barium cadmium phosphide (BaCd₂P₂) (Pnma) by r2SCAN meta-GGA -> cell volume V (Z = 4) 506.8 Å³
bismuth vanadium selenide (BiVSe₄) (Cm) by PBE+D3(BJ) -> cell volume V 276.9 Å³, number of formula units Z 2
intermetallic Pt₂Pb₅ (R-3m) by r2SCAN meta-GGA -> cell volume V (hexagonal axes) 566.5 Å³, number of atoms in the cell 21
fcc Ir (Fm-3m) by r2SCAN meta-GGA -> cell volume V 57.22 Å³, number of atoms in the cell 4
zincite (ZnO) by HSEsol -> cell volume V 46.28 Å³, number of formula units Z 2
rubidium silver hafnium telluride (Rb₂Ag₂HfTe₄) (C222) by DFT (PBEsol) -> cell volume V (Z = 2) 602.7 Å³
lanthanum tin germanide (La₃Sn₄Ge₂) (C2/m) by HSE06 hybrid DFT -> cell volume V (18 atoms) 498.5 Å³
AuSCl (P-1) by PET-OMat-S+D3(BJ) (machine-learned potential) -> cell volume V 141.4 Å³, number of atoms in the cell 6, volume per atom 23.57 Å³
AlBN₂ (Pna2₁) by r2SCAN meta-GGA -> cell volume V (Z = 4) 127.4 Å³
Nb3Se5Cl7 (P21/m) by r2SCAN+rVV10 -> cell volume V 747.0 Å³, number of atoms in the cell 30
barium lanthanum oxide (BaLa₂O₄) (Cmcm) by DFT (PBEsol) -> cell volume V (Z = 4) 501.3 Å³
platinum silicide (PtSi) (Fm-3m) by DFT (PBE) -> cell volume V (Z = 4) 128.8 Å³, volume per atom 16.09 Å³
intermetallic HfSc₅Rh₄In₆ (Amm2) by PET-OMat-S (machine-learned potential) -> cell volume V (32 atoms) 642.9 Å³
hafnium zirconium gallium oxide (Hf₅ZrGa₂O₂) (Amm2) by HSE06 hybrid DFT -> cell volume V 328.1 Å³, number of formula units Z 2, volume per atom 16.41 Å³
cesium lithium iodide (CsLiI₂) (P4/nmm) by HSE06 hybrid DFT -> cell volume V 339.3 Å³, number of formula units Z 2
lithium lanthanum arsenide (Li₆LaAs₃) (Pnma) by r2SCAN meta-GGA -> cell volume V 729.6 Å³, number of formula units Z 4
intermetallic CoNi₂Al₂ (I4/mmm) by DFT (PBE) -> cell volume V (Z = 2) 116.4 Å³
magnesium lanthanum gold germanide (MgLaAuGe₂) (I-4m2) by DFT (PBEsol) -> cell volume V 206.4 Å³, number of atoms in the cell 10
MgLu2SnO6 (R-3) by r2SCAN+D3(BJ) -> cell volume V (hexagonal axes, Z = 3) 368.0 Å³, volume per atom 12.27 Å³
La₄PN₂ (Cmcm) by r2SCAN meta-GGA -> cell volume V 627.8 Å³, number of atoms in the cell 28
calcium bismuth gallium oxide (Ca₂BiGaO₆) (P2₁/c) by r2SCAN meta-GGA -> cell volume V 243.2 Å³, number of formula units Z 2, volume per atom 12.16 Å³
titanium tungsten aluminum carbide (Ti₃W₃Al₂C₄) (P3m1) by DFT (PBE) -> cell volume V (12 atoms) 147.9 Å³
Hg3ZnSe2Te2 (Pmm2) by r2SCANh -> cell volume V (8 atoms) 242.2 Å³, volume per atom 30.27 Å³
KEuSiS₄ (P2₁) by B3LYP -> cell volume V 385.0 Å³, number of atoms in the cell 14
AgF3 (C2221) by r2SCAN meta-GGA -> cell volume V 224.2 Å³, number of formula units Z 4, volume per atom 14.01 Å³
gallium boride (Ga₂B₃) (P-3m1) by r2SCAN meta-GGA -> cell volume V 271.8 Å³, number of atoms in the cell 20
YPdGa6 (P4/mmm) by r2SCAN meta-GGA -> cell volume V (Z = 1) 146.3 Å³
gallium aluminum phosphide (Ga₅AlP₆) (P3m1) by PET-OMat-S (machine-learned potential) -> cell volume V 250.8 Å³, number of formula units Z 1
As₂O₃ (P-3m1) by SevenNet-l3i5 (machine-learned potential) (remark: doubtful: it relaxed to a cell whose proportions differ from the given one's by over 8%) -> cell volume V (Z = 1) 54.85 Å³, volume per atom 10.97 Å³
BaSr2MgO (P4/mmm) by r2SCAN meta-GGA -> cell volume V (Z = 1) 158.1 Å³, volume per atom 31.61 Å³
orthorhombic Cr₃C₂ by r2SCAN+D4 -> cell volume V (20 atoms) 176.6 Å³
PtCo2GeSi2 (Amm2) by HSE06 hybrid DFT -> cell volume V 161.1 Å³, number of atoms in the cell 12